When tetragonal CuInS2 (101) on a cubic BaO (100) substrate is calculated with r2SCAN+rVV10 with HSE06 band edges, the valence band offset ΔE_v (positive if lower in the substrate) is -0.24 eV and the conduction band offset ΔE_c (positive if lower in the substrate) is -2.28 eV.
When YScO2(O2) (Cm) is calculated with r²SCAN, the net magnetization is 0.00 μB/atom.